Simulation summary

crystal & space group & system & observed & method & remark & low-frequency dielectric constant \\
\hline
RbSrIrH6 & F-43m & on the lattice of CsSrIrH6 & - & r²SCAN & - & 11.3 \\
CaCrO4 & Cmcm & - & - & r²SCAN & - & 8.2 \\
CaO$_2$ & No. 33 & (001) plane strained biaxially by -3% & - & GGA-PBEsol & - & 9.5 \\
Sr2Bi2O2Se3 & C2/m & - & - & r²SCAN & - & 42.8 \\
MgBeCd4Se2Te4 & C2 & +1% uniaxial strain along [010] & - & r²SCAN & - & 10.0 \\
AgB$_2$F$_8$ & No. 12 & - & - & r2SCAN+rVV10 and HSE06 & - & 5.4 \\
SnRaLiNaSe$_4$ & No. 82 & - & - & r²SCAN & - & 9.6 \\
SnHgNa$_2$Se$_4$ & No. 121 & - & - & GGA-PBEsol & - & 18.9 \\
R-Nb$_2$O$_5$ & No. 12 & +5.4% shear deformation between [010] and [001] & unstrained Nb2O5 (amorphous): static permittivity = 41.4 (ac value) & r²SCAN & - & 21.8 \\
AlAsO$_4$ & No. 227 & - & - & GGA-PBEsol & - & 15.7 \\
SnGe$_2$F$_6$ & No. 15 & - & - & r2SCAN and r2SCAN+rVV10 & - & 17.0 \\
Al$_2$K$_3$As$_3$ & No. 11 & - & - & r2SCAN and r2SCAN+rVV10 & - & 11.3 \\
BeRb$_2$Cs$_2$AsP & No. 160 & - & - & GGA-PBEsol & doubtful & 9.1 \\
MnMgF$_4$ & No. 15 & - & - & r2SCAN+U and HSE06 & - & 8.2 \\
α-Y$_2$Si$_2$O$_7$ & - & under uniaxial strain of -0.5% in the [001] direction & - & r²SCAN & - & 12.8 \\
BaNaBO$_3$ & No. 12 & - & - & r²SCAN & - & 9.9 \\